First-principles data

crystal; symmetry; method; real part of the dielectric function at 633 nm; Im(ε) at 633 nm
tetragonal Y3AuIn2; P4/mmm; DFT-r2SCAN; -1.8; 20
tetragonal CaLa2YIr; P4/mmm; DFT-r2SCAN; -1.4; 16
tetragonal ScHfInGa; P4mm; DFT-r2SCAN; 4.8; 19
orthorhombic Zr3Ru4P4; Immm; DFT-r2SCAN; 5.0; 21
orthorhombic antimony (Sb); Cmce; r2SCAN+rVV10; 20; 37
ScMgPt2; P4/mmm; DFT-r2SCAN; -7.1; 24
trigonal Sr2Ni3CuSi2; P3m1; DFT-r2SCAN; -2.7; 10
tetragonal YPt2Ga2; I4/mmm; DFT-r2SCAN; -12; 9.3
hexagonal Sc2PdAl3; P6_3/mmc; DFT-r2SCAN; -2.4; 19
orthorhombic Sc4RhPd2; Cmmm; DFT-r2SCAN; -5.8; 12
Hf3C2N; Immm; DFT-r2SCAN; 1.6; 5.2
tetragonal UCo2Si2; I4/mmm; DFT-r2SCAN; 3.6; 18
monoclinic MgAu3In; P2_1/m; DFT-r2SCAN; -19; 17
hexagonal GaTi4N2S; P-6m2; DFT-r2SCAN; -0.49; 21
Nb5Sb; Cmmm; DFT-r2SCAN; -4.8; 28
tetragonal TiRuPdAl; P4mm; DFT-r2SCAN; 8.7; 19
monoclinic Ba2AlBiAs; P2_1/m; r2SCAN+rVV10; 6.6; 6.3
rhombohedral zirconium monofluoride (ZrF); R-3m; r2SCAN+rVV10; 8.8; 10
orthorhombic Sr3Ir2Zn3; Cmcm; DFT-r2SCAN; -1.2; 16
orthorhombic La2NiSi3; Fmmm; DFT-r2SCAN; 5.9; 18
YbAg2; Imma; DFT-r2SCAN; -12; 16
tetragonal Zr4IrPd; P4/mcc; DFT-r2SCAN; -5.8; 24
trigonal CaAu2ZnGa2; P-3m1; DFT-r2SCAN; -2.9; 23
triclinic IrPtGe6S2; P-1; DFT-r2SCAN; 15; 18